First-principles data

bismuth pyrotitanate(010) surface in C2/m, outermost layer Bi, subsurface 2 O, from the bulk band edges
functional: r2SCAN
surface electron affinity χ: 2.64 eV

Zr₂Ni₇ in C2/m
functional: r2SCAN
principal component of the electric field gradient at the zirconium site: 4.72 ×10²¹ V/m²
asymmetry parameter of the electric field gradient at Zr: 0.08
magnitude of the Zr quadrupole coupling constant: 20.1 MHz
highest Zr NQR frequency: 6.02 MHz

MnGa2Se4 in I-4
functional: r²SCAN and PBEsol+U
remark: signs depend on the cell's orientation
piezoelectric matrix element e14 (stress-charge form): 0.04 C/m2
piezoelectric matrix element e15 (stress-charge form): 0.02 C/m2
piezoelectric matrix element e31 (stress-charge form): -0.01 C/m2
piezoelectric matrix element e36 (stress-charge form): 0.11 C/m2

BiCo2F9 in C2
functional: r²SCAN+U
C11: 38.0 GPa
C12: -1.0 GPa
C13: 22.7 GPa
C22: 41.7 GPa
C23: 20.4 GPa
C33: 94.8 GPa

manganese aluminum germanide in Pnma, 300 K
functional: r2SCAN
phonon frequency at 50% of cumulative κ_lat (grain size 100 nm): 84 cm-1
phonon frequency at 90% of cumulative κ_lat (grain size 100 nm): 174 cm-1

ordered Ta₀.₅Nb₀.₅B₂ in Pmmm
functional: N12
calculated E_gap: 0.00 eV

MgHe₂TiF₆ in Fm3̄m
functional: r2SCAN
lowest optical phonon frequency at Γ (imaginary shown as negative): 72.34 cm-1
mean high-frequency relative permittivity: 2.181
zero-frequency electronic refractive index (directional average): 1.477
birefringence Δn (ne − no): 0.000

LaPd₂Zn₄ in P4₂/mnm
functional: r2SCAN
unscreened Drude ħω_p: 4.58 eV
unscreened plasma energy (minimum over polarisation directions): 4.02 eV
lowest plasmon energy: 11.92 eV
−ε1/ε2 at 633 nm: 0.25
solar absorptance at zero transmittance: 38 %
visible light transmittance of a 10 nm film: 26 %

amorphous Si₀.₅₁B₀.₃₂Ge₀.₁₇Ox
functional: r²SCAN with HSE06's shift
remark: a learned potential made the glass
calculated Tauc gap energy ET: 6.482 eV
refractive index at a wavelength of 633 nm: 1.488

amorphous indium-gallium-zinc-oxygen (14.3 at.% In, 14.3 at.% Ga, 14.3 at.% Zn and 57.1 at.% O), Ag interstitial, site-averaged
functional: HSE06
remark: this method failed its lab check; a learned potential made the glass
(2+/3+) triple donor level below the conduction band: 2.12 eV
(1+/2+) double donor level above the valence band: 0.85 eV
(1+/2+) double donor level below the conduction band: 1.84 eV
(1+/3+) transition level above the valence band: 0.71 eV
(1+/3+) transition level below the conduction band: 1.98 eV

Ag₁₀InSn in C2/m, ε_biax = -3% in the (001) plane
functional: TM
remark: doubtful
DOS near EF (about ±0.4 eV): 0.312 states/eV per atom

ScMoN₃ in Ama2, ε_biax = +3% in the (100) plane
functional: PBEsol
lowest optical phonon frequency at Γ (imaginary shown as negative): 67.66 cm-1

K₆Na₆WO₆ in R3̄
functional: r2SCAN
average volume per atom: 25.1 Å^3/atom

ZrMnGe in P4/nmm
functional: r2SCAN
400–700 nm absorption cross section per volume of a sphere in water in the small-particle limit: 15 μm²/μm³
700–1350 nm absorption cross section per volume of a sphere in water in the small-particle limit: 5.0 μm²/μm³

La₅Ni₂Ge in I4/mcm
functional: r2SCAN
shear modulus of elasticity: 12.7 GPa
Young's modulus E: 35.1 GPa
ν: 0.39
crystal density: 6.89 g/cm³
bulk modulus −V(∂P/∂V): 51.7 GPa
elastic anisotropy (universal index): 0.63

Sr3Pd2Zn2P4 in P-3m1
functional: r2SCAN
CIE L*: 63
color coordinate a*: 1
CIELAB b* (+ yellow, − blue): 1
chroma (C*ab): 2

bilayer CrTe2
functional: r²SCAN+rVV10
remark: this method failed a lab check: work of separation
work of separation W_sep: 0.509 J/m2

ordered Hg₀.₂₅Cd₀.₇₅Te in P4̄m2, Li substitutional on Hg, in the growth environment that most promotes this defect
functional: r²SCAN+rVV10 with HSE06 band edges
E_form (EF at midgap): 0.20 eV

BaZnAsF in P4/nmm, H interstitial, in the growth environment that most promotes this defect
functional: r²SCAN with HSE06 band edges
ΔEf(q = +1) with the Fermi energy at the VBM: 0.91 eV
ΔEf(q = 0) with the Fermi energy at the VBM: 1.90 eV
ΔEf(q = -1) with the Fermi energy at the VBM: 3.28 eV

BaCu2AlS4 in I-42m
functional: PBEsol
lowest optical phonon frequency at Γ (imaginary shown as negative): 61.39 cm-1

Ti₃Pt₂Ga₃ in P6̄2m
functional: r2SCAN
net spin magnetisation including spin-orbit coupling: 0.33 μB per formula unit

ZnN₆ in P2₁/c
functional: PET-OMAD-S+D3(BJ) (machine-learned potential)
lowest optical phonon frequency at Γ (imaginary shown as negative): 30.51 cm-1

NbCu3Zn2 in P4/mmm
functional: r2SCAN
heat of formation: -0.06 eV atom⁻¹

RbKLi₂Se₂ in P4mm, ε_biax = -3% in the (110) plane
functional: LDA
average volume per atom: 22.4 Å^3/atom

CuSn(PO₄)₂ in P2₁/m
functional: r2SCAN
energy separation to the next valence band of the same spin: 0.00 eV

Na₄PbPd₃O₈ in C2/m
functional: r2SCAN
Bader volume averaged over Na sites: 8.2 Å^3
Bader volume averaged over Pb sites: 13.8 Å^3
Bader volume averaged over Pd sites: 15.6 Å^3
Bader volume averaged over O sites: 13.5 Å^3

ZnSc₂S₄(100) surface in Fd3̄m, outermost layer a half layer of Zn, subsurface Sc₂S₄, from the bulk band edges
functional: HSE06
E_vac − E_VBM: 6.51 eV

NiRuAs₄ in P2/m
functional: r2SCAN
calculated E_gap: 0.00 eV

MnFe₂ in Cmcm
functional: r2SCAN
Mn 3d partial density of states at the Fermi level per eV per Mn atom: 0.17
Fe 3d partial density of states at the Fermi level per eV per Fe atom: 0.25

ordered Ag₂Te₀.₅S₀.₅ in C2/c
functional: r2SCAN
Fermi-level density of states: 0.009 per eV per atom

Tl₂Ca₂RuO₆ in C2/m
functional: r2SCAN
μ_0M_s: 0.13 T
spin polarization ratio at the Fermi level: 99 %

MgSnP₂ in I4̄2d
functional: HSE06
calculated Eg (direct): 2.15 eV